First-principles data

Q: What does DFT-r2SCAN give for Pd$_{7}$Te (No. 225)?
A: The average interband ε$_{2}$ from 800 to 2500 nm is 55.0, the volume-normalized absorption cross-section of a small spherical particle in water, averaged over λ = 700–1350 nm is 3.3 μm² per μm³ and the volume-normalized absorption cross-section of a small spherical particle in water, averaged over λ = 400–700 nm is 15.7 μm² per μm³.

Q: What does DFT-r2SCAN give for platinum digermanide (PtGe$_{2}$) (No. 58)?
A: The average interband ε$_{2}$ from 800 to 2500 nm is 22.4, the volume-normalized absorption cross-section of a small spherical particle in water, averaged over λ = 700–1350 nm is 6.8 μm² per μm³ and the volume-normalized absorption cross-section of a small spherical particle in water, averaged over λ = 400–700 nm is 8.0 μm² per μm³.